Simulation summary

Boltzmann equation in r2SCAN+U, with P's mass set to 74.9 gives antipovite (Cu5O2(PO4)2) (temperature: 300, mass of: P, mass: 74.9) a mean phonon Γ/ω at 300 K (r2SCAN+U BTE, atomic mass of one species altered) of 5.74 %, a κC/(κP + κC) at T = 300 K (phonon BTE, r2SCAN+U, mass substitution on one element) of 32.27 %, a relative contribution of four-phonon processes to the scattering of heat-carrying modes at 300 K, from the r²SCAN+U Boltzmann transport equation with the atomic mass of one element modified of 26.9 % and a mean free path above which phonons carry half of the heat at 300 K (Boltzmann transport equation, r²SCAN+U, altered mass for one element) of 2.5 nm.

Boltzmann equation in r2SCAN+U, with As's mass set to 121.8 gives ScCrAsO6 (space group Cc) (temperature: 300, mass of: As, mass: 121.8) a mean phonon Γ/ω at 300 K (r2SCAN+U BTE, atomic mass of one species altered) of 1.27 %, a κC/(κP + κC) at T = 300 K (phonon BTE, r2SCAN+U, mass substitution on one element) of 3.82 %, a relative contribution of four-phonon processes to the scattering of heat-carrying modes at 300 K, from the r²SCAN+U Boltzmann transport equation with the atomic mass of one element modified of 2.6 % and a mean free path above which phonons carry half of the heat at 300 K (Boltzmann transport equation, r²SCAN+U, altered mass for one element) of 52.9 nm.